Compound; Symmetry; Method; Result
cubic HoBi; Fm-3m; r²SCAN+rVV10; "states at the Fermi level per eV per atom of its element (Ho 5d) 0.14; states at the Fermi level per eV per atom of its element (Bi 6s) 0.001; states at the Fermi level per eV per atom of its element (Bi 6p) 0.082"
monoclinic Sr2Ca3Zn4; P21/c; DFT-r2SCAN; "states at the Fermi level per eV per atom of its element (Sr 4d) 1.06; states at the Fermi level per eV per atom of its element (Ca 3d) 0.84; states at the Fermi level per eV per atom of its element (Zn 3d) 0.005"
cubic La3Rh4Si4; I-43m; DFT-r2SCAN; "states at the Fermi level per eV per atom of its element (La 5d) 1.19; states at the Fermi level per eV per atom of its element (La 4f) 0.093; states at the Fermi level per eV per atom of its element (Rh 4d) 0.98; states at the Fermi level per eV per atom of its element (Si 3p) 0.42"
hexagonal La5Ru19P12; P-62m; DFT-r2SCAN; "states at the Fermi level per eV per atom of its element (La 5d) 0.39; states at the Fermi level per eV per atom of its element (La 4f) 0.063; states at the Fermi level per eV per atom of its element (Ru 4d) 0.63; states at the Fermi level per eV per atom of its element (P 3p) 0.14"
cubic CaScNi4; F-43m; DFT-r2SCAN; "states at the Fermi level per eV per atom of its element (Ca 3d) 0.29; states at the Fermi level per eV per atom of its element (Sc 3d) 0.62; states at the Fermi level per eV per atom of its element (Ni 3d) 1.03"
tetragonal MgRhGe4; I4/mcm; DFT-r2SCAN; "states at the Fermi level per eV per atom of its element (Rh 4d) 0.44; states at the Fermi level per eV per atom of its element (Ge 4s) 0.081; states at the Fermi level per eV per atom of its element (Ge 4p) 0.24"
hexagonal LaMg4Zn; P-62m; DFT-r2SCAN; "states at the Fermi level per eV per atom of its element (La 5d) 1.05; states at the Fermi level per eV per atom of its element (La 4f) 0.081; states at the Fermi level per eV per atom of its element (Zn 3d) 0.004"
Ti6FeSb2; P-62m; DFT-r2SCAN; "states at the Fermi level per eV per atom of its element (Ti 3d) 1.01; states at the Fermi level per eV per atom of its element (Fe 3d) 0.86; states at the Fermi level per eV per atom of its element (Sb 5s) 0.003; states at the Fermi level per eV per atom of its element (Sb 5p) 0.056"
monoclinic NiRu2Ir2; C2/c; DFT-r2SCAN; "states at the Fermi level per eV per atom of its element (Ni 3d) 1.26; states at the Fermi level per eV per atom of its element (Ru 4d) 1.00; states at the Fermi level per eV per atom of its element (Ir 5d) 0.85"
trigonal Hf3ZrC2Se2; P3m1; DFT-r2SCAN; "states at the Fermi level per eV per atom of its element (Hf 5d) 0.26; states at the Fermi level per eV per atom of its element (Zr 4d) 0.34; states at the Fermi level per eV per atom of its element (C 2p) 0.028; states at the Fermi level per eV per atom of its element (Se 4p) 0.022"
Sc2GeSe; R-3m; DFT-r2SCAN; "states at the Fermi level per eV per atom of its element (Sc 3d) 0.19; states at the Fermi level per eV per atom of its element (Ge 4s) 0.00; states at the Fermi level per eV per atom of its element (Ge 4p) 0.14; states at the Fermi level per eV per atom of its element (Se 4p) 0.043"
hexagonal Mn4ZnGeN2; P-6m2; DFT-r2SCAN; "states at the Fermi level per eV per atom of its element (Mn 3d) 0.53; states at the Fermi level per eV per atom of its element (Zn 3d) 0.008; states at the Fermi level per eV per atom of its element (Ge 4s) 0.053; states at the Fermi level per eV per atom of its element (Ge 4p) 0.25; states at the Fermi level per eV per atom of its element (N 2p) 0.21"
monoclinic LaNi3As2; C2/m; DFT-r2SCAN; "states at the Fermi level per eV per atom of its element (La 5d) 0.64; states at the Fermi level per eV per atom of its element (La 4f) 0.10; states at the Fermi level per eV per atom of its element (Ni 3d) 0.99; states at the Fermi level per eV per atom of its element (As 4s) 0.029; states at the Fermi level per eV per atom of its element (As 4p) 0.39"
Sr2MgPtO6; R-3; DFT-r2SCAN; "states at the Fermi level per eV per atom of its element (Sr 4d) 0.061; states at the Fermi level per eV per atom of its element (Pt 5d) 1.07; states at the Fermi level per eV per atom of its element (O 2p) 0.33"
CaRhPd2B; P4/mmm; DFT-r2SCAN; "states at the Fermi level per eV per atom of its element (Ca 3d) 0.031; states at the Fermi level per eV per atom of its element (Rh 4d) 0.089; states at the Fermi level per eV per atom of its element (Pd 4d) 0.10; states at the Fermi level per eV per atom of its element (B 2p) 0.15"
ZrFeAl; Imma; DFT-r2SCAN; "states at the Fermi level per eV per atom of its element (Zr 4d) 0.72; states at the Fermi level per eV per atom of its element (Fe 3d) 0.59; states at the Fermi level per eV per atom of its element (Al 3p) 0.18"
monoclinic Sr2Ir2Zn3Ga; Cm; DFT-r2SCAN; "states at the Fermi level per eV per atom of its element (Sr 4d) 0.51; states at the Fermi level per eV per atom of its element (Ir 5d) 0.51; states at the Fermi level per eV per atom of its element (Zn 3d) 0.013; states at the Fermi level per eV per atom of its element (Ga 4s) 0.058; states at the Fermi level per eV per atom of its element (Ga 4p) 0.63"
tetragonal Ca4YAu5; P4/mmm; DFT-r2SCAN; "states at the Fermi level per eV per atom of its element (Ca 3d) 0.64; states at the Fermi level per eV per atom of its element (Y 4d) 0.82; states at the Fermi level per eV per atom of its element (Au 5d) 0.060"
orthorhombic TaFeP; Pnma; DFT-r2SCAN; "states at the Fermi level per eV per atom of its element (Ta 5d) 0.24; states at the Fermi level per eV per atom of its element (Fe 3d) 0.40; states at the Fermi level per eV per atom of its element (P 3p) 0.022"
monoclinic UCr5P3; P21/m; DFT-r2SCAN; "states at the Fermi level per eV per atom of its element (U 6d) 0.32; states at the Fermi level per eV per atom of its element (U 5f) 0.87; states at the Fermi level per eV per atom of its element (Cr 3d) 0.51; states at the Fermi level per eV per atom of its element (P 3p) 0.070"
rhombohedral Y4Ag3Ga; R-3m; DFT-r2SCAN; "states at the Fermi level per eV per atom of its element (Y 4d) 0.89; states at the Fermi level per eV per atom of its element (Ag 4d) 0.064; states at the Fermi level per eV per atom of its element (Ga 4s) 0.020; states at the Fermi level per eV per atom of its element (Ga 4p) 0.54"
orthorhombic Y2Sc5Zr; Pbam; DFT-r2SCAN; "states at the Fermi level per eV per atom of its element (Y 4d) 1.15; states at the Fermi level per eV per atom of its element (Sc 3d) 1.08; states at the Fermi level per eV per atom of its element (Zr 4d) 0.99"
orthorhombic MgInSn2Se5; Cmc21; r²SCAN+rVV10; "states at the Fermi level per eV per atom of its element (In 5s) 0.002; states at the Fermi level per eV per atom of its element (In 5p) 0.004; states at the Fermi level per eV per atom of its element (Sn 5s) 0.17; states at the Fermi level per eV per atom of its element (Sn 5p) 0.10; states at the Fermi level per eV per atom of its element (Se 4p) 0.18"
CoAlSi; F-43m; DFT-r2SCAN; "states at the Fermi level per eV per atom of its element (Co 3d) 0.94; states at the Fermi level per eV per atom of its element (Al 3p) 0.32; states at the Fermi level per eV per atom of its element (Si 3p) 0.42"